DFT results

GdYIr3Ga [R3m], at 8 GPa | DFT-PBEsol | dilatation ΔV/V -4.030 %
Tl₂AgBrCl₃ [Amm2, no. 38] | r2SCAN+rVV10 | energy above hull (E_hull) 83 meV/atom | E_coh 2.76 eV atom⁻¹ | calculated density 5.38 g cm⁻³ | formation energy with SOC -0.808 eV atom⁻¹
FeRhAl₂ [P4/mmm, no. 123] | r2SCAN with spin–orbit coupling | mL(Rh) with spins along the c direction 0.002 Bohr magnetons | μ_orb of Rh (spins ∥ a) 0.012 Bohr magnetons
ScRuCuZn [Pmmm, no. 47] | DFT (r2SCAN) | shear modulus of elasticity 59.0 GPa | Young's modulus 156 GPa | Poisson coefficient 0.32 | calculated density 7.90 g cm⁻³ | bulk modulus B 143 GPa | universal anisotropy index A^U 1.4
CuPtSe₃ [C2/m, no. 12] | DFT (r2SCAN) | real part of the dielectric function at 633 nm 8.5 | ε2 at 633 nm 18
NiRh₃ [Pmmm, no. 47] | DFT (r2SCAN) | cell volume per atom 13.1 Å3/atom
amorphous Si₁₉.₄₃O₅₅.₄₈Na₁₇.₆₇Ca₃.₈₉Mg₂.₈₃Al₀.₇₁ | r2SCAN+rVV10 (remark: a learned potential made the glass; the cells have voids; this method failed its lab check; its conductivities tend to be low) | κAF(300 K) 0.777 W/(m K) | thermal diffusivity D at room temperature 0.370 mm²/s
Ca₄IrO₆ [R-3c, no. 167] | DFT (r2SCAN) | total magnetic moment per atom 0.09 Bohr magnetons per atom
In₃GaSe₆ [R3, no. 146] | DFT (r2SCAN) (remark: without LO-TO splitting) | highest Γ-point phonon frequency 213 cm^-1
amorphous antimony-sulfur (37 at.% Sb and 63 at.% S) | r2SCAN+rVV10 | mass density (ρ) 4.001 g cm⁻³ | mean bond length 2.491 Å
BaSi4O9 [P321], F on O's site, site 6g at 0.26 0.74 0.68, in the growth that favours it most | r2SCAN with HSE06 band edges | formation energy in the +1 charge state with the Fermi level at the valence band maximum -2.74 eV | formation energy in the 0 charge state with the Fermi level at the valence band maximum 2.65 eV | formation energy in the -1 charge state with the Fermi level at the valence band maximum 7.39 eV
RbNaCdTe₂ [P2/c, no. 13] | DFT (r2SCAN) (remark: doubtful: it includes the strain energy of another functional's geometry) | energy relative to the I-4m2 ordering -12.80 meV/atom